Calculated properties

[PBE+U] Sr5Co2MnO10 in Cm: conventional cell volume = 515.5 Å³, number of atoms in the cell = 36
[r2SCAN meta-GGA] half-Heusler TiPdSn in F-43m: cell volume (12 atoms) = 235.4 Å³, volume per atom = 19.62 Å³
[r2SCAN+rVV10] OsSb2O7 in C2/c: unit cell volume (Z = 4) = 447.6 Å³
[PET-OMAD-S (machine-learned potential)] HfPb2GeO8 in Cmmm: conventional cell volume (24 atoms) = 299.6 Å³
[r2SCAN meta-GGA] Rb2CeNpN4 in P2/m: unit-cell volume = 146.5 Å³, number of formula units Z = 1
[SevenNet-0 (machine-learned potential)] BeF2 in Fm-3m: unit cell volume = 95.98 Å³, number of formula units Z = 4
[GGA-PBE] NbNiSi in P42/mmc: unit cell volume (6 atoms) = 94.09 Å³
[r2SCAN meta-GGA] Ba5In3HfTa3O18 in P1: unit cell volume (Z = 2) = 852.6 Å³, volume per atom = 14.21 Å³
[PET-OMat-S (machine-learned potential)] Sc2Au in I4/mmm: unit cell volume = 129.5 Å³, number of atoms in the cell = 6, volume per atom = 21.58 Å³
[r2SCAN meta-GGA] Ba4CoO5 in Immm: volume of the conventional unit cell = 372.4 Å³, number of formula units Z = 2
[GGA-PBEsol] HoPd2Si2 in I4/mmm: unit-cell volume (Z = 2) = 166.7 Å³
[GGA-PBEsol] NaLiTe in F-43m: cell volume = 329.3 Å³, number of formula units Z = 4
[rVV10] α-CF4 in C2/c: cell volume (20 atoms) = 251.2 Å³, volume per atom = 12.56 Å³
[r2SCAN meta-GGA] YAu5 in F-43m: unit-cell volume = 466.9 Å³, number of formula units Z = 4
[r2SCAN+rVV10] SrPbCl4 in I41/amd: unit cell volume = 672.2 Å³, number of formula units Z = 4, volume per atom = 28.01 Å³
[MS2] Li4Se3S in P3m1: unit cell volume (8 atoms) = 146.9 Å³
[BEEF-vdW] TiAgAl2 in P-6m2: conventional cell volume (Z = 1) = 66.89 Å³
[PBE+U] NaCuV2O6 in C2/c: conventional cell volume (40 atoms) = 582.8 Å³
[r2SCAN+rVV10] Al2(CO3)2(O2) in Pbam: unit cell volume (24 atoms) = 295.9 Å³
[EAM (force field)] MoCoAgCu in F-43m: volume of the conventional unit cell (16 atoms) = 228.6 Å³
[r2SCAN meta-GGA] MgZnS2 in I-42d: cell volume V (16 atoms) = 336.6 Å³
[PET-OMat-S (machine-learned potential)] CsFe2SiAs in I4mm (remark: doubtful: it relaxed to a cell whose proportions differ from the given one's by over 8%): cell volume V = 225.2 Å³, number of formula units Z = 2, volume per atom = 22.52 Å³
[MACE-MPA-0 (machine-learned potential)] BaTi2SnO6 in Fm-3m: volume of the unit cell (40 atoms) = 508.1 Å³
[HSE06 hybrid DFT] HfV2N2 in Immm: volume of the unit cell (10 atoms) = 113.5 Å³
[r2SCAN meta-GGA] Sn2SiGe2 in R3m: volume of the unit cell (hexagonal axes) = 809.0 Å³, number of atoms in the cell = 30, volume per atom = 26.97 Å³
[SevenNet-l3i5 (machine-learned potential)] HfTiO4 in R-3m: volume of the unit cell (hexagonal axes, 18 atoms) = 182.5 Å³, volume per atom = 10.14 Å³
[rVV10] Ag2TeCl6 in R-3: volume of the unit cell (hexagonal axes) = 690.4 Å³, number of atoms in the cell = 27
[GGA-PBEsol] Nb5Re2 in R-3m: unit cell volume (hexagonal axes, 21 atoms) = 347.0 Å³, volume per atom = 16.52 Å³
[HSE12s] AgCd5 in I4/mcm: volume of the unit cell = 544.1 Å³, number of atoms in the cell = 24
[GGA-PBEsol] SrRuIrSe6 in P312: cell volume V = 202.9 Å³, number of formula units Z = 1, volume per atom = 22.55 Å³
[r2SCAN+rVV10] CuAuGa2Te4 in I-4: unit-cell volume = 450.9 Å³, number of formula units Z = 2
[r2SCAN meta-GGA] ZnPtF6 in R-3: conventional cell volume (hexagonal axes) = 295.2 Å³, number of atoms in the cell = 24